Calculated properties

r²SCAN+U predicts that monoclinic Cr3MnLi4O8 (space group C2/m, #12) has an E_hull of 16 meV per atom and a theoretical density of 4.31 g/cm³.
r²SCAN+U gives triclinic Mn3Li2O7 (space group P-1, #2) an E_hull of 18 meV per atom and a theoretical density of 4.08 g/cm³.
r²SCAN+U gives tetragonal PuAuK2O6 (space group I4/mmm, #139) an E_hull of 61 meV per atom and a theoretical density of 6.60 g/cm³.
r²SCAN+U predicts that orthorhombic NiAg2CaF6 (space group Pmmn, #59) has an E_hull of 95 meV per atom and a theoretical density of 4.88 g/cm³.
Measurements on BaAl2O4 (P63) find a density of 3.99 g/cm³. r²SCAN gives orthorhombic barium aluminum oxide (space group Pnma, #62) an E_hull of 321 meV per atom, a cohesion energy of 5.95 eV atom⁻¹ and a theoretical density of 5.15 g/cm³.
r²SCAN+rVV10 gives trigonal CeLiCsCl6 (space group P-31c, #163) an E_hull of 47 meV per atom, a cohesion energy of 3.90 eV atom⁻¹ and a theoretical density of 2.72 g/cm³.
r²SCAN gives RbUPuO6 (space group C2/m) an E_hull of 80 meV per atom, a cohesion energy of 5.93 eV atom⁻¹, a theoretical density of 6.38 g/cm³ and a SOC-corrected formation energy of -3.055 eV atom⁻¹.
r²SCAN+rVV10 gives monoclinic TlBr5 (space group Cm, #8) an E_hull of 84 meV per atom, a cohesion energy of 1.93 eV atom⁻¹, a theoretical density of 4.81 g/cm³ and a SOC-corrected formation energy of -0.270 eV atom⁻¹.
r²SCAN+rVV10 gives rhombohedral HfLa3K3Se8 (space group R-3m, #166) an E_hull of 29 meV per atom, a cohesion energy of 4.87 eV atom⁻¹, a theoretical density of 4.58 g/cm³ and a SOC-corrected formation energy of -1.957 eV atom⁻¹.
r²SCAN+rVV10 predicts that hexagonal cadmium hydroxide chloride (space group P6_3mc, #186) has an E_hull of 0.0 meV per atom, a cohesion energy of 3.29 eV atom⁻¹ and a theoretical density of 4.65 g/cm³.
r²SCAN+rVV10 gives Nb4P2S21 (space group C2) an E_hull of 0.0 meV per atom, a cohesion energy of 4.32 eV atom⁻¹ and a theoretical density of 2.95 g/cm³.
r²SCAN+rVV10 gives trigonal SnTbRbBr6 (space group P312, #149) (remark: 4f levels left out) an E_hull of 39 meV per atom, a theoretical density of 4.07 g/cm³ and a SOC-corrected formation energy of -1.656 eV atom⁻¹.
r²SCAN+rVV10 gives Rb3CePu3S8 (space group R-3m) (remark: One compound that might be among its lowest competing phases, CePu2S5 (structure by analogy, space group Pna2_1, with 32 atoms in its primitive cell), went uncalculated, so the energy above the hull may be too low) an E_hull of 11 meV per atom.
r²SCAN gives TlNpNbO6 (space group P-31c) an E_hull of 68 meV per atom, a cohesion energy of 5.90 eV atom⁻¹, a theoretical density of 6.60 g/cm³ and a SOC-corrected formation energy of -2.585 eV atom⁻¹.
r²SCAN gives monoclinic PuAg3Li2O6 (space group C2/m, #12) an E_hull of 0.0 meV per atom, a cohesion energy of 4.23 eV atom⁻¹, a theoretical density of 7.31 g/cm³ and a SOC-corrected formation energy of -1.610 eV atom⁻¹.
r²SCAN predicts that Ba4Nd2Cu2O9 (space group P-4n2) (remark: 4f levels left out) has an E_hull of 0.0 meV per atom, a theoretical density of 6.63 g/cm³ and a non-4f contribution to the total magnetic moment of 0.00 μB per formula unit.
r²SCAN gives Ac2CuIrO8 (space group P-1) an E_hull of 105 meV per atom, a cohesion energy of 5.30 eV atom⁻¹, a theoretical density of 7.23 g/cm³ and a SOC-corrected formation energy of -1.906 eV atom⁻¹.
r²SCAN predicts that cubic Ga2HgO4 (space group Fd-3m, #227) has an E_hull of 48 meV per atom, a cohesion energy of 4.06 eV atom⁻¹, a theoretical density of 8.17 g/cm³ and a SOC-corrected formation energy of -1.559 eV atom⁻¹.
r²SCAN+U predicts that triclinic Pu3LiK4O12 (space group P1, #1) has an E_hull of 8 meV per atom and a theoretical density of 5.88 g/cm³.
r²SCAN+rVV10 predicts that tetragonal AcPSe (space group I4mm, #107) has an E_hull of 10 meV per atom, a cohesion energy of 5.13 eV atom⁻¹, a theoretical density of 6.85 g/cm³ and a SOC-corrected formation energy of -1.766 eV atom⁻¹.
r²SCAN predicts that monoclinic CuEr2B4O10 (space group P2_1/c, #14) (remark: 4f levels left out) has an E_hull of 1 meV per atom, a theoretical density of 6.59 g/cm³ and a non-4f contribution to the total magnetic moment of 1 μB per formula unit.
r²SCAN gives monoclinic NaHfO5P (space group C2/c, #15) an E_hull of 17 meV per atom, a cohesion energy of 6.09 eV atom⁻¹, a theoretical density of 5.14 g/cm³ and a SOC-corrected formation energy of -2.964 eV atom⁻¹.
r²SCAN gives MgCd2P2 (space group P-3m1) an E_hull of 59 meV per atom, a cohesion energy of 2.44 eV atom⁻¹ and a theoretical density of 5.02 g/cm³.
r²SCAN+rVV10 predicts that monoclinic C16H13BrO2 (space group P2_1, #4) has an E_hull of 206 meV per atom, a cohesion energy of 5.13 eV atom⁻¹ and a theoretical density of 1.66 g/cm³.